[r2SCAN+rVV10] C4H6N8O4 (Fdd2): energy above hull = 432 meV/atom, cohesive energy = 4.45 eV/atom, density = 1.94 g/cm³
[TPSS] A15 V3Sn (remark: doubtful: it includes the strain energy of another functional's geometry): formation energy = -0.1 eV/atom; vs measured: formation enthalpy = -66.9 kJ/mol, or -0.173 eV/atom (cubic, 298 K)
[r2SCAN meta-GGA] monoclinic ZnMoO4 (010) surface (P2/c): surface energy = 0.4 J/m2
[PET-OMat-S (machine-learned potential)] hexagonal NaCaLuH6 (P-6), at 2.5 GPa: lowest optical phonon at the zone centre (negative if imaginary) = 51.22 cm⁻¹
[r2SCAN+rVV10] monoclinic Cr2TaSe6 (C2/m): states at Fermi level with spin-orbit coupling = 0.34 per eV per atom
[HSE06 with spin–orbit coupling] In3AlAs4 (P-43m), holes: highest power factor over relaxation time (with a coefficient of at least 100 microvolt per K, 300 K) = 7.3 ×10¹⁰ W/(m K² s), highest power factor over relaxation time (with a coefficient of at least 100 microvolt per K, 600 K) = 29 ×10¹⁰ W/(m K² s)
[r2SCAN+rVV10 with HSE06 band edges] Cd2SeS (P-4m2), N on Se's site, in the growth that favours it most (remark: further charges may be stable): formation energy with Fermi level in mid gap = 2.97 eV
[r2SCAN meta-GGA] Zr2Au3Al (Fmmm): nearest neighbours (Au–Al) = 2.57 Å, nearest neighbours (Zr–Zr) = 2.89 Å
[r2SCAN+rVV10 shifted to the HSE06 gap] CaBi2S4 (Pnma): calculated onset above band gap = 0.34 eV, onset of direct absorption at 10 per μm = 2.91 eV, direct absorption at 589 nm = 0.00 per μm, efficiency of an ideal solar cell 0.5 μm thick by direct absorption = 12.3 %
[HSE06 hybrid DFT] monoclinic Na3MoBr7 (Cm): calculated least direct gap = 1.45 eV
[HSE06 hybrid DFT] rhombohedral GdInSe2 (R-3m): volume = 29 Å³/atom
[r2SCAN meta-GGA] amorphous W51Y20P17Al12 (remark: a learned potential made the glass; the alloy has partly unmixed): density = 10.7 g/cm³
[r2SCAN+U] trigonal Ni2P2O7 (P-31m): net magnetic moment = 0.0 μB/atom
[r2SCAN meta-GGA] monoclinic Sr2CdUO6 (P21/c), at 300 K: lattice thermal conductivity (a) = 2.8 W/(m K), lattice thermal conductivity (b) = 2.6 W/(m K), lattice thermal conductivity (c) = 2.7 W/(m K)
[r2SCAN+rVV10] Ba2GaSbO (P21/m): mean Bader charge (Ba) = 1.35 e, mean Bader charge (Ga) = 0.11 e, mean Bader charge (Sb) = -1.42 e, mean Bader charge (O) = -1.39 e
[HSE06 hybrid DFT] rhombohedral InGaPSb (R3m): formation energy = -0.2 eV/atom